CdPbCl4 (space group C2/m) by r2SCAN+rVV10 → calculated direct gap Eg,dir with spin-orbit coupling included 3.71 eV
Sr4PbI4 (space group C2/m) by r2SCAN+rVV10 → calculated direct gap Eg,dir with spin-orbit coupling included 0.39 eV